[DFT-HSE06] rock-salt SnSe [No. 225]: magnetic moment = 0.00 μB per formula unit
[DFT-r2SCAN] La2Ir2O7 [Fd-3m] (remark: the magnetic order is undecided): magnetic moment = 0.00 μB per formula unit
[r2SCAN+rVV10] CaNd3O4Se2Br [No. 38] (remark: 4f moments left out): magnetic moment = 0.00 μB/formula unit
[DFT-r2SCAN] Sr3FeVReO9 [No. 99]: total spin moment per formula unit = 0.00 μB
[DFT-HSE06] ScMn2Al5 [No. 139] (remark: other calculations of this phase find no net moment): net magnetic moment = 6.86 μB/formula unit
[DFT-r2SCAN] YMn9Si2 [No. 141]: total spin moment per formula unit = 3.97 μB
[DFT-HSE06] MnRh5Ag2 [No. 139] (remark: not the ground state): total spin moment = 3.86 μB/formula unit
[optB86b-vdW] AlSbO3 [No. 148]: total spin moment per formula unit = 0.00 μB
[rMS-RPBEl] CoNbO3 [No. 148] (remark: not the ground state): total spin moment = 2.0 μB per formula unit
[DFT-r2SCAN] SrRh6Bi4 [No. 187]: total spin moment = 0.00 μB/formula unit
[r2SCAN+rVV10] TlBa2F7 [No. 14]: total spin moment = 0.00 μB/formula unit
[PBE0] CsRb2F6 [No. 71]: total spin moment = 0.00 μB/formula unit